PBEsol+U predicts that YCuF6 (space group R-3) has a cell volume V (hexagonal axes, 24 atoms) of 309.9 Å³.

r2SCAN predicts that CrFePd6 (space group P4/mmm) has a volume of the conventional unit cell (Z = 1) of 116.8 Å³.